Calculated properties

Formula	Space group	System	Method	Result
HfZr2N	#5	+0.5% strain applied along the [100] axis	MACE-MPA-0 (machine-learned potential)	elastic strain energy 0.228 meV/atom; σ_uniaxial (tensile > 0) 0.818 GPa
moganite (SiO2)	#15	biaxially strained by +3% in the (100) plane	r²SCAN	elastic strain energy 3.870 meV/atom; half-trace of the in-plane stress tensor (compression negative) 1.536 GPa
B2 NiAl	Pm-3m	+2% uniaxial strain along [110], other dimensions held	EAM (force field)	elastic strain energy 3.860 meV/atom; σ_uniaxial (tensile > 0) 5.314 GPa
In2Al5As4P3	#160	biaxially strained by +1% in the (0001) plane	r²SCAN	elastic strain energy 2.364 meV/atom; half-trace of the in-plane stress tensor (compression negative) 1.601 GPa
AlB2-type NbB2	#191	biaxially strained by +1.2% in the (10-10) plane	MACE-MPA-0 (machine-learned potential)	elastic strain energy 4.848 meV/atom; half-trace of the in-plane stress tensor (compression negative) 6.698 GPa
Cs2PbZn2S4	C2/m	+1.6% biaxial strain in the (001) plane, other dimensions held	PET-OMat-S (machine-learned potential)	elastic strain energy 2.948 meV/atom; half-trace of the in-plane stress tensor (compression negative) 0.989 GPa
CaSiTeO6	#188	+4.5% strain applied along the [0001] axis	r²SCAN	elastic strain energy 10.95 meV/atom; σ_uniaxial (tensile > 0) 6.383 GPa
Ca8Co	#225	+1.5% strain along [110], no Poisson relaxation	HSE	elastic strain energy 1.012 meV/atom; σ_uniaxial (tensile > 0) 0.517 GPa
Ti2W7	#164	+3.6% strain applied along the [1-100] axis	MACE-MPA-0 (machine-learned potential)	elastic strain energy 17.82 meV/atom; σ_uniaxial (tensile > 0) 9.585 GPa
rock-salt BaO	#225	under +1.5% shear between [001] and [110]	PET-OMat-S (machine-learned potential)	elastic strain energy 0.575 meV/atom; τ 0.546 GPa
C6HF5O	#9	-3% strain along [100], no Poisson relaxation	r2SCAN+D3(BJ)	elastic strain energy 1.026 meV/atom; σ_uniaxial (tensile > 0) -1.035 GPa
Sr2Sb2O2S3	#12	biaxially strained by +1.2% in the (001) plane	r²SCAN	elastic strain energy 2.123 meV/atom; half-trace of the in-plane stress tensor (compression negative) 1.260 GPa